Computed values

Q: What does GFN1-xTB (tight binding) give for carbon (R-3, no. 148)?
A: The unit cell volume (hexagonal axes) is 129.9 Å³, the number of atoms in the cell is 24 and the volume per atom is 5.413 Å³.

Task: estimate the GGA-PBEsol result for In3Li5O4 (C2/m, no. 12).
Answer: unit cell volume (24 atoms) 318.4 Å³

Q: What does HSE give for MgHfNi4 (F-43m)?
A: The unit cell volume is 312.3 Å³, the number of formula units Z is 4 and the volume per atom is 13.01 Å³.

Task: estimate the LDA result for NiAs-type barium oxide (P63/mmc, no. 194).
Answer: unit cell volume 78.29 Å³ and number of atoms in the cell 4

Q: What does r²SCAN give for CuGaSrZn (R3m, no. 160)?
A: The unit cell volume (hexagonal axes, 12 atoms) is 262.3 Å³.

Q: What does r²SCAN give for CaCeO3 (Pnma, no. 62)?
A: The unit cell volume is 295.8 Å³ and the number of formula units Z is 4.

Task: estimate the r²SCAN result for Mg5ZrTa3 (C2/c).
Answer: unit cell volume 739.3 Å³, number of atoms in the cell 36 and volume per atom 20.54 Å³

Q: What does optB86b-vdW give for AcCl2F (P63/mmc)?
A: The unit cell volume is 204.4 Å³ and the number of formula units Z is 2.

Task: estimate the r²SCAN result for K2O12TaTe3 (R-3m, no. 166).
Answer: unit cell volume (hexagonal axes, 54 atoms) 819.2 Å³ and volume per atom 15.17 Å³

Task: estimate the GGA-PBE result for MgNa3Se4Y (P-43m, no. 215).
Answer: unit cell volume (Z = 1) 263.3 Å³ and volume per atom 29.25 Å³

Task: estimate the r²SCAN result for CuO4Sr (P-1, no. 2).
Answer: unit cell volume (12 atoms) 157.0 Å³

Task: estimate the GGA-PBE result for rubidium tantalate (R3m, no. 160).
Answer: unit cell volume (hexagonal axes, 15 atoms) 205.4 Å³